Calculated properties

At the PBEsol level, NbNi2Al8 [Immm, no. 71] (+3% biaxial strain in the (100) plane) shows an energy relative to the unstrained cell of 14.56 meV/atom and a mean in-plane stress, positive in tension of 5.141 GPa.
At the r2SCAN+D3(BJ) level, ordered Rb0.5K0.5LiSe [P4mm, no. 99] (+3% biaxial strain in the (110) plane, other dimensions held) shows an energy relative to the unstrained cell of 8.466 meV/atom and a mean in-plane stress, positive in tension of 1.671 GPa.